Simulation summary

Compound & Space group & Method & Result & experimental value \\
\hline
Cr$_{3}$N & C222$_{1}$ & DFT-r2SCAN & elastic shear modulus 100 GPa; Young's modulus of elasticity 237 GPa; transverse contraction ratio 0.18; D$_{calc}$ 6.14 g/cm³; bulk modulus of elasticity 124 GPa; universal elastic anisotropy index 0.37 & - \\
CoAl$_{2}$O$_{4}$ & Fd$\bar{3}$m & r²SCAN+U & elastic shear modulus 100 GPa; Young's modulus of elasticity 260 GPa & Young's modulus = 285 GPa (ceramic, 298 K, extrapolated to zero porosity) \\
BaAg8 & Imm2 & DFT-r2SCAN & elastic shear modulus 18 GPa; Young's modulus of elasticity 49 GPa & - \\
CsVN$_{2}$ & Fd$\bar{3}$m & r²SCAN+rVV10 & elastic shear modulus 51 GPa; Young's modulus of elasticity 133 GPa & - \\
hexagonal C9H14AgN5S3 & P6_3/m & r²SCAN+rVV10 & elastic shear modulus 10.5 GPa; Young's modulus of elasticity 27.5 GPa; transverse contraction ratio 0.32; D$_{calc}$ 2.11 g/cm³; bulk modulus of elasticity 24.7 GPa; universal elastic anisotropy index 0.32 & - \\
TiV4Al & Cmmm & DFT-r2SCAN & elastic shear modulus 71.7 GPa; Young's modulus of elasticity 181 GPa; transverse contraction ratio 0.26; D$_{calc}$ 5.21 g/cm³; bulk modulus of elasticity 127 GPa; universal elastic anisotropy index 0.47 & - \\
LaWB$_{4}$ & Pbam & DFT-r2SCAN & elastic shear modulus 177 GPa; Young's modulus of elasticity 411 GPa; transverse contraction ratio 0.16; D$_{calc}$ 8.74 g/cm³; bulk modulus of elasticity 202 GPa; universal elastic anisotropy index 0.15 & - \\
Mn$_{6}$CoRu & Cmmm & DFT-r2SCAN & elastic shear modulus 76 GPa; Young's modulus of elasticity 188 GPa & - \\